GdCuW2O8 (space group #2)
functional: DFT (r2SCAN)
conventional cell volume (24 atoms): 301.2 Å³